DFT results

Compound, Symmetry, Method, Result
CoY2Te6, "Amm2, orthorhombic", r²SCAN+rVV10, unit-cell volume (Z = 2) 495.5 Å³
GaInCdGeN4, "I-4, tetragonal", MACE-MPA-0+D3(BJ) (machine-learned potential), unit-cell volume (16 atoms) 213.1 Å³
Sb2Te3, P-3m1, r²SCAN+D4, unit-cell volume 168.2 Å³; number of atoms in the cell 5
TiVC2, R-3m, DFT-r2SCAN, unit-cell volume (hexagonal axes) 113.6 Å³; number of formula units Z 3; volume per atom 9.470 Å³
AgTi4, "I4/mmm, tetragonal", HSEsol, unit-cell volume 167.4 Å³; number of formula units Z 2
Cs2GeClF5, I4mm, r²SCAN+rVV10, unit-cell volume 373.1 Å³; number of atoms in the cell 18
rubidium hexafluorobismuthate, "R-3, rhombohedral", DFT-r2SCAN, unit-cell volume (hexagonal axes) 401.5 Å³; number of atoms in the cell 24
L12 GaPt3, -, DFT-PBE, unit-cell volume 61.21 Å³; number of formula units Z 1
titanium(IV) oxide, "Cmc2_1, orthorhombic", DFT-PBE, unit-cell volume (Z = 8) 594.1 Å³; volume per atom 24.76 Å³
Al6NbTa, "P4/mmm, tetragonal", revTPSS, unit-cell volume (8 atoms) 125.2 Å³
AlMo2TiC2, "P6_3/mmc, hexagonal", r²SCAN+SOC, unit-cell volume 144.9 Å³; number of atoms in the cell 12; volume per atom 12.07 Å³
Ge4Se2STe, "Cmmm, orthorhombic", DFT-HSE06, unit-cell volume 360.4 Å³; number of formula units Z 2; volume per atom 22.53 Å³
Nb3Si2, "P4/mbm, tetragonal", DFT-r2SCAN, unit-cell volume 158.8 Å³; number of formula units Z 2
BIT, "I4/mmm, tetragonal", DFT-r2SCAN, unit-cell volume 475.8 Å³; number of formula units Z 2
barium zirconium oxide, "P6_3/mmc, hexagonal", r²SCAN+rVV10, unit-cell volume 459.3 Å³; number of formula units Z 6
hexagonal yttrium disilicide, -, optB86b-vdW, unit-cell volume (3 atoms) 56.97 Å³; volume per atom 18.99 Å³